DFT results

## C$_{12}$H$_{10}$O$_{2}$ in P2$_{1}$/c, No. 14
r2SCAN+rVV10 shifted to the HSE06 gap results
direct-transition absorption onset at α = 1 × 10⁴ cm⁻¹: 3.27 eV
computed E$_{onset}$ − E$_{g}$: 0.00 eV
direct-transition absorption onset at α = 10 × 10⁴ cm⁻¹: 3.37 eV
optical absorption coefficient for vertical transitions at a wavelength of 589 nm: 0.00 per μm
ideal solar conversion efficiency of a 0.5 micron thick PV cell without phonon-assisted absorption: 2.3 %